Simulation summary

| Formula | Functional | Remark | Vibrational entropy S_vib at 300 K [k_B per atom] | Zero-point energy [meV/atom] |
|---|---|---|---|---|
| amorphous B69Ca21Si10 oxide | r2SCAN+rVV10 | a learned potential made the glass | 1.70 | 115 |
| amorphous Si72Ca17Mg11 oxynitride with 59% N | r2SCAN+rVV10 | a learned potential made the glass | 1.60 | 98.7 |
| In0.6Ge0.26Sn0.14O1.7 glass | r2SCAN+rVV10 | a learned potential made the glass | 2.50 | 67.1 |
| Al0.48Zr0.31La0.21O1.655 glass | r2SCAN+rVV10 | a learned potential made the glass | 2.15 | 74.7 |
| glassy Co12Si12W68Zr8 | r2SCAN | a learned potential made the glass | 4.20 | 30.9 |
| amorphous Hf65Al20Si15 oxynitride with 50% N | r2SCAN+rVV10 | a learned potential made the glass | 2.18 | 78.0 |
| Ta0.74Hf0.26O2.37 glass | r2SCAN+rVV10 | a learned potential made the glass | 2.45 | 70.8 |
| amorphous Hf57Si43 oxynitride with 12% N | r2SCAN+rVV10 | a learned potential made the glass | 2.09 | 83.8 |
| Si0.95Al0.05OxNy glass (N/(N+O) = 0.33) | r2SCAN+rVV10 | a learned potential made the glass | 1.48 | 107 |
| Si–B–H glass (28 at.% Si, 55 at.% B and 17 at.% H, 1.849 g/cm3) | r2SCAN+rVV10 | a learned potential made the glass | 1.29 | 124 |
| Al0.4Si0.4Ca0.2OxNy glass (N/(N+O) = 0.28) | r2SCAN+rVV10 | a learned potential made the glass | 1.71 | 93.2 |
| amorphous Nb83Ta17 oxide | r2SCAN+rVV10 | a learned potential made the glass | 2.41 | 71.1 |